| compound | symmetry | system | method | remark | result |
|---|---|---|---|---|---|
| Cr5HgSe8 | C2/m, no. 12 | - | r2SCAN meta-GGA | - | abs(m_spin) on Cr (SOC) 2.90 μ_B; abs(m_spin) on Se (SOC) 0.18 μ_B; net spin magnetisation including spin-orbit coupling 14.05 μB per formula unit |
| In3Sc2YSe6 | C2/m, no. 12 | zirconium atom occupying an yttrium lattice site, defect formation energy minimized over growth conditions | r²SCAN+rVV10 with HSE06 band edges | - | formation energy (E_F = E_g/2) 0.48 eV |
| KBrF2 | P63/mmc, no. 194 | - | DFT (PBEsol) | - | atomic volume 23.8 Å³/atom |
| ZrTaSr2O6 | R-3, no. 148 | - | r2SCAN meta-GGA | doubtful | c 14.02 Å |
| Cs2Bi2ZnSe5 | Pnma | - | r²SCAN+rVV10 shifted to the HSE06 gap | - | calculated onset energy in excess of the band gap E_g 0.12 eV; direct optical absorption onset E_onset at 10 μm⁻¹ 2.76 eV; direct absorption coefficient at 589 nm 0.00 per μm; photovoltaic efficiency limit of a 0.5 μm film from direct optical transitions 18.2 % |
| CdAt2 | R-3m | sheet, 1 layer | PET-MAD-S 1.6+D3(BJ) (machine-learned potential) | - | cleavage energy E_cl 0.27 J m-2 |
| ZnIr2Zr3 | P4/mmm, no. 123 | - | r2SCAN meta-GGA | - | electric field gradient V_zz at Zn 2.27 ×10²¹ V/m²; Zn-site field-gradient asymmetry parameter 0.00; Zn quadrupolar coupling constant C_Q (absolute value) 6.69 MHz; highest zero-field quadrupole resonance frequency of the Zn nuclei 2.01 MHz |
| Ag2Ca2SeTeF2 | P4mm, no. 99 | lattice fixed to that of Sr2Ag2SeTeF2 | PBE0 | - | lowest zone-center optical phonon frequency (negative if imaginary) 36.57 1/cm |
| InAg5Mg3 | P63/mcm, no. 193 | - | r2SCAN meta-GGA | - | σ_abs/V for a small spherical nanoparticle in water at λ = 400–700 nm 13 μm²/μm³; σ_abs/V for a small spherical nanoparticle in water at λ = 700–1350 nm 2.7 μm²/μm³ |
| RuRhCo | P3m1 | Zn substituting for Rh, 1 in 9 | DFT (PBEsol) | - | lattice constant a 2.622 Å; c 6.324 Å; average distance from the dopant site to its 12 nearest neighbors 2.643 Å; relative change in mean atomic volume -0.076 % |
| In6PSb5 | C222, no. 21 | at a pressure of 0.5 GPa | DFT (PBEsol) | - | lowest zone-center optical phonon frequency (negative if imaginary) 35.57 1/cm |
| A15 PtCr3 | - | +2.25% (111) biaxial strain, out-of-plane dimension fixed | DFT (PBEsol) | - | density of states N(E) averaged over approximately E_F ± 0.2 eV 1.518 states/eV per atom; strain energy E_s 21.82 meV/atom; direction-averaged in-plane stress σ_ip (positive for tension) 12.21 GPa |